Calculated properties

[r²SCAN] tetragonal Nb5RuIr4 in P4/mmm: G-modulus = 87.1 GPa, Young's modulus E = 236 GPa, Poisson's ratio = 0.35, density = 14 g/cm^3, modulus of hydrostatic compression = 266 GPa, universal anisotropy index A^U = 0.67
[r²SCAN] Sc4Ir2Ga in R-3m: G-modulus = 40.0 GPa, Young's modulus E = 108 GPa, Poisson's ratio = 0.35, density = 7.88 g/cm^3, modulus of hydrostatic compression = 120 GPa, universal anisotropy index A^U = 0.38